Simulation summary

r2SCAN+U predicts that Na₃NiPd₃O₈ [C2/m] has a nearest neighbours (Pd–O) of 2.02 Å, a nearest neighbours (Ni–O) of 2.05 Å and a nearest neighbours (Na–O) of 2.26 Å.
HSE06 + SOC predicts that p-type carriers in PbHfS₃ [Pnma] has a Seebeck coefficient at 300 K (doping 1e+18 per cm³) of 508 μV/K, a Seebeck coefficient at 300 K (doping 1e+19 per cm³) of 313 μV/K, a Seebeck coefficient at 300 K (doping 1e+20 per cm³) of 141 μV/K and a Seebeck coefficient at 300 K (doping 1e+21 per cm³) of 35 μV/K.
HSE06 + SOC gives CdZnTeSe [R3m] a undoped Seebeck coefficient with scattering by density of states (900 K) of -771 μV/K.
r2SCAN meta-GGA gives SiCO₂Cl [C2/m] a lowest optical phonon at the zone centre (negative if imaginary) of 32.66 cm⁻¹, a mean electronic relative permittivity of 2.833 and a long-wavelength refractive index (mean over directions) of 1.683.
r2SCAN meta-GGA predicts that Ba₂Cu₅Zn₅ [Pmmm] has a states at the Fermi level per eV per atom of its element (Ba 5d) of 1.15, a states at the Fermi level per eV per atom of its element (Cu 3d) of 0.11 and a states at the Fermi level per eV per atom of its element (Zn 3d) of 0.009.
HSE06 + SOC gives electron carriers in Pd₃P₂Se₆S₂ [P3̄m1] a highest power factor over relaxation time (300 K) of 8.3 ×10¹⁰ W/(m K² s), a highest power factor over relaxation time (600 K) of 19 ×10¹⁰ W/(m K² s) and a highest power factor over relaxation time (900 K) of 31 ×10¹⁰ W/(m K² s).
r2SCAN meta-GGA predicts that NiAl2S4 [P4122] has a mean phonon frequency (Ni) of 175 cm-1, a mean phonon frequency (Al) of 301 cm-1 and a mean phonon frequency (S) of 273 cm-1.
CAM-B3LYP predicts that ordered Cd₀.₂₅Zn₀.₇₅Te [P4̄m2] (-1.6% biaxial strain in the (001) plane) has a theoretical band gap of 4.54 eV.